Calculated properties

| Formula | Space group | Theory | Remark | Net moment [μB/formula unit] |
|---|---|---|---|---|
| Cd6SbO8 | Fm-3m, no. 225 | r²SCAN | - | 0.00 |
| PtBa4As | I4/mcm, no. 140 | r²SCAN | - | 0.44 |
| CuPSe | Pnma, no. 62 | r2SCAN+rVV10 | - | 0.00 |
| Co2ZnAl3 | P4/mmm | r²SCAN | other calculations of this phase find no net moment | 1.22 |